Simulation summary

Crystal & Symmetry & System & Functional & Remark & Result \\
\hline
orthorhombic PtNiSi2 & Pmn2_1 & - & optB86b-vdW & - & DOS within ~0.2 eV of E_F 0.292 states/eV per atom \\
Y2Ag2Sn & P4/mbm & (100) surface, 7.6 Å film & DFT-r2SCAN & doubtful & DOS within ~0.2 eV of E_F 0.788 states/eV per atom \\
monoclinic Y2MnPdO6 & P2_1/c & at 300 kelvin & r²SCAN+U & - & κ_ph 4.7 W/mK; monoisotopic lattice thermal conductivity 4.7 W/mK; lattice thermal conductivity κ_L for 100 nm grains 3.3 W/mK; phonon thermal diffusivity 1.6 mm²/s; C_V 2.87 MJ/(m³ K); mode-heat-capacity-weighted average anharmonic linewidth as a percentage of frequency 2.2 \\
hexagonal BaPdZn & P6_3/mmc & - & DFT-r2SCAN & - & Ba 5d projected DOS at the Fermi level (states/eV per Ba atom) 0.65; Pd 4d projected DOS at the Fermi level (states/eV per Pd atom) 0.12; Zn 3d projected DOS at the Fermi level (states/eV per Zn atom) 0.005 \\